Computed values

HSE06 hybrid DFT run on cesium iridium selenide (CsIrSe2) (space group R-3m) finished: theoretical energy band gap = 1.93 eV
r2SCAN meta-GGA run on K3Sm(BO3)2 (space group Pnma) (remark: 4f levels left out) finished: theoretical energy band gap = 4.12 eV
r2SCAN meta-GGA run on iridium monoboride (space group P63/mmc), NM calculation finished: theoretical energy band gap = 0.00 eV
HSE06 hybrid DFT run on InAlSb2 (space group P-4m2) finished: theoretical energy band gap = 1.15 eV
r2SCAN meta-GGA run on Y3Ru3SiAs2 (space group P-62m) finished: theoretical energy band gap = 0.00 eV
HSE06 hybrid DFT run on LiZnBO3 (space group Cc) finished: theoretical energy band gap = 5.61 eV
DFT (PBE) run on gallium aluminum antimonide (Ga3Al2Sb5) (space group Imm2) finished: theoretical energy band gap = 0.28 eV; vs expt.: Al0.4Ga0.6Sb (alloy, F-43m): band gap 1.16 eV (300 K, cast ingot, p-type 8.6e17 to 2.8e18 cm-3, optical)
HSE06 hybrid DFT run on AcAlO3 (space group Pm-3m) finished: theoretical energy band gap = 5.60 eV
r2SCAN meta-GGA run on β-lithium aluminium hydride finished: theoretical energy band gap = 4.56 eV
HSE06 hybrid DFT run on copper gallium chloride (CuGaCl4) (space group P-42c) finished: theoretical energy band gap = 3.64 eV
an optimally tuned hybrid with spin-orbit coupling run on IrSBr5 (space group P-1) finished: theoretical energy band gap = 2.65 eV
r2SCAN meta-GGA run on zinc tetracyanonickelate (space group Pccm) finished: theoretical energy band gap = 3.45 eV